Calculated properties

formula & space group & theory & result \\
\hline
sodium copper uranium sulfide NaCuUS3 & Cmcm & r2SCAN & electron effective mass along [001] 1.2 m_e; electron effective mass along the a axis 4.1 m_e; effective mass of electrons along the crystallographic b axis 17 m_e \\
Na2U(PO4)2 & P-3 & r2SCAN+U & in-plane (ab) electron effective mass 12 m_e \\